Sr2MgGa (space group P4/mmm) was studied in DFT-r2SCAN, where its worst-axis resistivity scaling figure of merit ρ0 × λ equals 25.5 ×10⁻¹⁶ Ω m². Within DFT-r2SCAN, CuIrCo₂Hf₄ (space group R3̄m) is found to have a worst-axis resistivity scaling figure of merit ρ0 × λ of 24.7 ×10⁻¹⁶ Ω m² and a degree of transport spin polarisation of 67 %.